DFT (r2SCAN) predicts that CdAl₄O₇ (C2/c, monoclinic) has a calculated bandgap of 3.80 eV.
G0W0 with spin-orbit coupling predicts that sodium orthoantimonate (P2/c, monoclinic) has a calculated bandgap of 5.25 eV.
hybrid DFT (HSE06) gives C₁₅H₁₅FN₄O₄ (P-1, triclinic) a calculated bandgap of 4.07 eV.
DFT (r2SCAN) gives Y₆Pt₅Cu (Immm, orthorhombic) a calculated bandgap of 0.00 eV.
r2SCANh predicts that Be8GaSn7As16 (I-4) has a calculated bandgap of 0.00 eV.
r2SCAN+U predicts that Cr₂Ti₆O₁₅ (P-1, triclinic) has a calculated bandgap of 1.68 eV.
an optimally tuned hybrid with spin-orbit coupling predicts that ordered MgTe₀.₇₅Se₀.₂₅ (P-4m2, tetragonal) has a calculated bandgap of 3.66 eV.
HSE12s gives a (001)-oriented slab of NbGe (~10 Å thick, outermost Nb replaced by Ta) a calculated bandgap of 0.00 eV.